{"compound": "TaMoN", "space_group": "P4/nmm", "system": "N-site As, 12.5% As doping", "method": "DFT-r2SCAN", "density of states within about 0.4 eV of the Fermi level [states/eV per atom]": 0.249}
{"compound": "a-SiO2/largely crystalline HfO2 with a layer of HoO_x at an areal cation density of 10.9×10¹⁴/cm²", "method": "DFT-r2SCAN", "remark": "a learned potential made the glass; this method failed its lab check", "threshold shift [V]": -0.715, "added thickness [Å]": 3.700, "energy per cation from its crystalline oxide [eV]": 0.021}
{"compound": "CdInSbTe", "space_group": "R3m", "system": "(0001) face", "method": "r²SCAN+rVV10", "surface energy [J/m²]": 0.26}
{"compound": "WSnS4", "space_group": "P-6m2", "method": "DFT (LDA)", "calculated band gap [eV]": 0.00}
{"compound": "V10Ga6C", "space_group": "P-31m", "method": "DFT-r2SCAN", "states at the Fermi level [per eV per atom]": 0.63}
{"compound": "C24H34N4NiS4", "space_group": "P-1", "method": "r²SCAN+rVV10", "field gradient Vzz (Ni) [×10²¹ V/m²]": -17.0, "field gradient's asymmetry (Ni)": 0.09, "quadrupole coupling size (Ni) [MHz]": 66.5, "highest NQR line (Ni) [MHz]": 33.3}
{"compound": "Y2OI3", "space_group": "C2/m", "method": "r²SCAN+rVV10", "elastic constant (C11) [GPa]": 23.4, "elastic constant (C12) [GPa]": 7.6, "elastic constant (C13) [GPa]": 9.7, "elastic constant (C22) [GPa]": 87.2, "elastic constant (C23) [GPa]": 10.1, "elastic constant (C33) [GPa]": 25.7}
{"compound": "Sc3O3(PO4)", "space_group": "R3m", "system": "holes", "method": "r²SCAN + spin-orbit coupling", "Seebeck coefficient at 300 K (doping 1e+18 per cm³) [μV/K]": 744, "Seebeck coefficient at 300 K (doping 1e+19 per cm³) [μV/K]": 545, "Seebeck coefficient at 300 K (doping 1e+20 per cm³) [μV/K]": 347, "Seebeck coefficient at 300 K (doping 1e+21 per cm³) [μV/K]": 156}
{"compound": "Zr3(AsO4)4(O2)2", "space_group": "P-1", "method": "DFT-r2SCAN", "bulk modulus [GPa]": 35}
{"compound": "Rh4CuZn3", "space_group": "I4/mmm", "method": "DFT-r2SCAN", "colour CIELAB (L*)": 76, "colour CIELAB (a*)": 0.00, "colour CIELAB (b*)": -4, "colour CIELAB (C*)": 4}
{"compound": "K4LiPa3Se8", "space_group": "R-3m", "method": "r²SCAN+rVV10", "mean Bader basin volume (K) [Å³]": 21.3, "mean Bader basin volume (Li) [Å³]": 4.3, "mean Bader basin volume (Pa) [Å³]": 21.8, "mean Bader basin volume (Se) [Å³]": 38.6}
{"compound": "P6/mmm HfB2(10-11) on Cmcm YGe(010)", "method": "r²SCAN+rVV10", "work of separation [J/m²]": 2.90, "shortest distance across [Å]": 2.29, "contact potential [eV]": -0.148}